| Crystal | Symmetry | Case | Theory | Remark | Result |
|---|---|---|---|---|---|
| SrSnO3 | Imma | Sr on Sn's site | r²SCAN with HSE06 band edges | further charges may be stable; The perfect crystal gains by a distortion that a defect or a carrier set off in another calculation, so it is probably unstable at 0 K, and these numbers are for the undistorted form | zero phonon line (electron capture at charge -1) 2.03 eV; relaxation energy (electron capture at charge -1) 1.39 eV; mean phonon energy (electron capture at charge -1) 52 meV; lower bound on the Huang Rhys factor (electron capture at charge -1) 26.7; classical barrier to nonradiative capture (electron capture at charge -1) 0.08 eV |
| trigonal Al2 Sb3 | P3m1, No. 156 | nonmagnetic calculation | r²SCAN+rVV10 | - | formation energy -0.14 eV per atom |